Simulation summary

Crystal  Symmetry  Theory  Shear modulus [GPa]  E [GPa]  Poisson ratio (ν)  Mass per unit volume [g/cm3]  Bulk modulus (K) [GPa]  AU
C16H20CoN14S2  P-1  r²SCAN+rVV10  6.6  17.5  0.33  1.64  15.9  3.6
Ba3Ag2Sb4  C2/m  r²SCAN+rVV10  18.9  48.9  0.29  6.26  37.3  0.73
GaBiSr₂O₆  #14  r²SCAN  69.8  180  0.29  7.00  145  0.23
Pd₉RhMn₂  #123  r²SCAN  66.8  178  0.33  10.9  174  0.81